{"compound": "Ca4Bi3", "space_group": "#220", "method": "r2SCAN+rVV10, quasi-harmonic to first order, at constant pressure, with the electrons' part, if any", "constant-pressure heat capacity Cp at 300 K computed with the r2SCAN functional [J/(mol K)]": 177.1}
{"compound": "YScO3", "space_group": "#62", "method": "r2SCAN, quasi-harmonic to first order, at constant pressure, with the electrons' part, if any", "constant-pressure heat capacity Cp at 300 K computed with the r2SCAN functional [J/(mol K)]": 99.5}
{"compound": "Ra4Re6O19", "space_group": "#197", "method": "r2SCAN, quasi-harmonic to first order, at constant pressure, with the electrons' part, if any", "constant-pressure heat capacity Cp at 300 K computed with the r2SCAN functional [J/(mol K)]": 568}
{"compound": "LuCuO2", "space_group": "#166", "method": "r2SCAN, quasi-harmonic to first order, at constant pressure, with the electrons' part, if any", "constant-pressure heat capacity Cp at 300 K computed with the r2SCAN functional [J/(mol K)]": 81.6}
{"compound": "ScWMo2", "space_group": "#129", "method": "r2SCAN, quasi-harmonic to first order, at constant pressure, with the electrons' part, if any", "constant-pressure heat capacity Cp at 300 K computed with the r2SCAN functional [J/(mol K)]": 94.8}
{"compound": "Lu2FeCo3", "space_group": "P4332", "method": "r2SCAN, quasi-harmonic to first order, at constant pressure, with the electrons' part, if any", "constant-pressure heat capacity Cp at 300 K computed with the r2SCAN functional [J/(mol K)]": 148.2}
{"compound": "hexagonal Li3P", "method": "r2SCAN+rVV10, quasi-harmonic to first order, at constant pressure, with the electrons' part, if any", "constant-pressure heat capacity Cp at 300 K computed with the r2SCAN functional [J/(mol K)]": 84.8}
{"compound": "ordered Mg2Ge0.5Si0.5", "space_group": "#166", "method": "r2SCAN, quasi-harmonic to first order, at constant pressure, with the electrons' part, if any", "constant-pressure heat capacity Cp at 300 K computed with the r2SCAN functional [J/(mol K)]": 69.6}